First-principles data

DFT (PBEsol) gives Ti₂SiN (R3̄m, rhombohedral) a DOS near EF (about ±0.4 eV) of 0.699 states/eV per atom.
DFT (r2SCAN) gives Lu2CoAl3 (P63/mmc) an electron occupation of the 5d subshell per lutetium atom of 2.2, a centre of gravity of the occupied Lu 5d states with respect to the Fermi energy of -2.27 eV, an electron occupation of the 4f subshell per lutetium atom of 14, a centre of gravity of the occupied Lu 4f states with respect to the Fermi energy of -4.78 eV, an electron occupation of the 3d subshell per cobalt atom of 7.9 and a centre of gravity of the occupied Co 3d states with respect to the Fermi energy of -1.77 eV.
DFT (r2SCAN) gives LaScTiIr₂ (I4̄m2, tetragonal) a Fermi-level density of states g(EF) in the presence of SOC of 0.67 per eV per atom and an atomisation energy per atom including spin-orbit effects of 5.90 eV atom⁻¹.
r²SCAN+rVV10 shifted to the HSE06 gap predicts that CsUV3O11 (P21/c) has a refractive index at 589 nm nearly normal to the bc plane of 2.23, a n(589 nm) at 3° from c of 2.30 and a refractive index at 589 nm for light polarized along b of 2.30.
DFT (r2SCAN) gives Ti₅TaRh₂ (I4/mmm, tetragonal) an electron occupation of the 3d subshell per titanium atom of 2.9, a centre of gravity of the occupied Ti 3d states with respect to the Fermi energy of -1.61 eV, an electron occupation of the 5d subshell per tantalum atom of 4.3, a centre of gravity of the occupied Ta 5d states with respect to the Fermi energy of -1.58 eV, an electron occupation of the 4d subshell per rhodium atom of 8.3 and a centre of gravity of the occupied Rh 4d states with respect to the Fermi energy of -3.16 eV.
BEEF-vdW predicts that Pb₂Zn₃Se₅ (R3m, rhombohedral) (at 3 GPa) has a harmonic average of the effective mass of holes over crystal directions of 0.498 m0.
hybrid DFT (HSE06) gives Y2ZnAl (Imm2) a computed band gap Eg of 0.00 eV.
r²SCAN+U gives RbFe₂F₆ (Pnma, orthorhombic) (at T = 300 K) a frequency at which the normalised accumulated lattice thermal conductivity for 100 nm crystallites reaches 50% of 47 cm-1 and a frequency at which the normalised accumulated lattice thermal conductivity for 100 nm crystallites reaches 90% of 359 cm-1.
MS2 predicts that cubic BZO (remark: doubtful) has a harmonic average of the effective mass of holes over crystal directions of 1.241 m0.
DD-RSH-CAM predicts that the point defect Beᵢ in ordered BeTe₀.₅Se₀.₅ (I4̄2d, tetragonal) has a (+2/+1) double donor level above the valence band of 1.88 eV, a (+2/+1) double donor level below the conduction band of 1.39 eV, a (+1/0) donor level above the valence band of 1.88 eV, a (+1/0) donor level below the conduction band of 1.39 eV, a (0/−1) acceptor level above the valence band of 3.12 eV and a (0/−1) acceptor level below the conduction band of 0.16 eV.
r²SCAN+rVV10 shifted to the HSE06 gap predicts that K₂YAcTe₄ (P2/m, monoclinic) has a computed absorption edge offset above Eg of 0.55 eV, an E_onset (direct absorption, α = 10/μm) of 2.98 eV, an α_dir(589 nm) of 0.00 per μm and an ideal PCE at 0.5 μm absorber thickness (direct transitions only) of 6.8 %.
r²SCAN+rVV10 gives amorphous Sb43Ge24Se26Te7 (remark: a learned potential made the glass; this method failed its lab check; its conductivities tend to be low) a κAF at room temperature of 0.163 W/m·K and a Dth at room temperature of 0.121 mm²/s.